Within MS0, RhPtZnIn in Pmmm, No. 47 is found to have a formation energy per atom of -0.5 eV/atom.
a tetragonal SrCu2O2 (100)/zinc-blende BeTe (110) heterostructure was studied in r2SCAN+rVV10 with HSE06 band edges, where its valence-band offset (SrCu2O2 minus BeTe) equals 0.44 eV and its conduction-band offset (SrCu2O2 minus BeTe) equals 1.15 eV.